First-principles data

We ran r²SCAN+rVV10 on LuAlSe₃ [Pnma] and found that its unit cell volume is 542.6 Å³ and its number of formula units Z is 4.

When AuRhS₂ [P6₃/mmc] is calculated with SevenNet-0 (machine-learned potential), the volume of the conventional unit cell is 162.3 Å³ and the number of formula units Z is 2.